Calculated properties

## Pd2AgAu (P2/m, #10)
r²SCAN+rVV10 results
remark: doubtful: it includes the strain energy of another functional's geometry
enthalpy of mixing ΔH_mix from the R-3m end members PdAg and PdAu: -19.35 meV/atom